## YCoF5 (C2/c)
r2SCAN+U shifted to the HSE06 gap results
n∞: 1.47
high-frequency relative permittivity: 2.17
refractive index at 589 nm: 1.48
Δn(λ → ∞): 0.020
Δn(589 nm): 0.021
Abbe number Vd: 80

## C20H20N2O8Zn (No. 2)
r2SCAN+rVV10 results
single-crystal elastic constant C44: 18.5 GPa
single-crystal elastic constant C55: 11.8 GPa
single-crystal elastic constant C66: 7.9 GPa
single-crystal elastic constant C14: 2.4 GPa
single-crystal elastic constant C15: -0.8 GPa
single-crystal elastic constant C16: 0.3 GPa